| Formula | Space group | Functional | Result |
|---|---|---|---|
| TaGe | F-43m | PBE | unit cell volume (8 atoms) 201.1 Å³ |
| ordered GaP0.25Sb0.75 | Amm2, no. 38 | PET-OMAD-S (machine-learned potential) | cell volume V (16 atoms) 419.6 Å³ |
| Sc2Cu2STe3 | C2, no. 5 | PBEsol | volume of the conventional unit cell 355.7 Å³; number of formula units Z 2 |
| Ag2SCl6 | C2/m | PET-MAD-S 1.6 (machine-learned potential) | unit-cell volume 416.4 Å³; number of atoms in the cell 18 |